Simulation summary

Co3GeSi2 (P212121)
functional: r²SCAN
spin polarisation of the current, negative for the minority spin: 0.0 %